First-principles data

crystal  space group  theory  result
Fr2AgSbBr6  Fm-3m  r2SCAN+rVV10  highest zero-field quadrupole resonance frequency of the Br nuclei 115 MHz
Ba2BiZnO6  Fm-3m  DFT (r2SCAN)  highest zero-field quadrupole resonance frequency of the O nuclei 2.49 MHz
Cs2PbGeCl6  Fm-3m  r2SCAN+rVV10  highest zero-field quadrupole resonance frequency of the Cl nuclei 10.3 MHz
K2CaMgH6  Fm-3m  DFT (r2SCAN)  highest zero-field quadrupole resonance frequency of the H nuclei 0.026 MHz
double perovskite Ba2LuIrO6  -  DFT (r2SCAN)  highest zero-field quadrupole resonance frequency of the O nuclei 1.36 MHz
K2NaAg3(CN)6  P-31m  DFT (r2SCAN)  highest zero-field quadrupole resonance frequency of the N nuclei 3.02 MHz
K2AcIO6  Fm-3m  DFT (r2SCAN)  highest zero-field quadrupole resonance frequency of the O nuclei 2.57 MHz
Ni2Pt  Cmcm  DFT (r2SCAN)  highest zero-field quadrupole resonance frequency of the Ni nuclei 2.37 MHz
Cs2CaGeBr6  Fm-3m  r2SCAN+rVV10  highest zero-field quadrupole resonance frequency of the Br nuclei 65.5 MHz
Fr2LiBiBr6  Fm-3m  r2SCAN+rVV10  highest zero-field quadrupole resonance frequency of the Br nuclei 87.1 MHz